| Compound | Space group | Case | Method | Result |
|---|---|---|---|---|
| L12 Fe₃Pd | - | (111) surface, 8.6 Å film | revPBE | density of states within about 0.2 eV of the Fermi level 1.238 states/eV per atom; spin polarisation near the Fermi level -74.64 %; largest spin moment on one atom 2.910 μB |
| NaMgFe₂O₄ | R3̄m | - | r²SCAN | density 4.60 g/cm³; energy above competing phases 60 meV/atom; cohesive energy 4.88 eV/atom; states at Fermi level 0.18 per eV per atom |